First-principles data

With r²SCAN, we obtain for CaHf5Pd (C2/m) a cell volume of 3219 Å³ and a number of formula units Z of 20.
With PET-OMat-S (machine-learned potential), we obtain for CoPtNi2Al4 (No. 107) a cell volume of 202.9 Å³ and a number of formula units Z of 2.
With PBE+D3(BJ), we obtain for NbMoS4 (No. 8) a cell volume of 211.7 Å³ and a number of atoms in the cell of 12.
With HISS+SOC, we obtain for ordered Mg0.75Zn0.25Se (No. 166) a cell volume (hexagonal axes) of 478.6 Å³ and a number of atoms in the cell of 24.
With r²SCAN, we obtain for Sb3Ga2N5 (No. 119) a cell volume of 304.9 Å³, a number of atoms in the cell of 20 and a volume per atom of 15.24 Å³.
With MACE-MPA-0 (machine-learned potential), we obtain for Tl2Ba2CuO6 (No. 139) a cell volume (22 atoms) of 367.8 Å³.
Calculations on Cs3AgZnGaSb3 (Pmn21) with HSE06+D3 yield a cell volume (Z = 2) of 563.6 Å³.
With r²SCAN, we obtain for CsPd2As2 (Cmcm) a cell volume (20 atoms) of 533.8 Å³ and a volume per atom of 26.69 Å³.